{"formula": "defect chalcopyrite ZnGa2Se4", "case": "Mg on the Ga site (Mg_Ga), 2c (0, 0.5, 0.25)", "xc": "r2SCAN with HSE06 band edges", "remark": "further charges may be stable", "emission width at 300 K (electron capture at charge 0) [eV]": 0.40}
{"formula": "La-Ru-Ir compound La8Ru3Ir", "sg": "Cm, No. 8", "xc": "r2SCAN", "states at Fermi level with spin-orbit coupling [per eV per atom]": 0.72, "cohesive energy with spin-orbit coupling [eV/atom]": 4.94}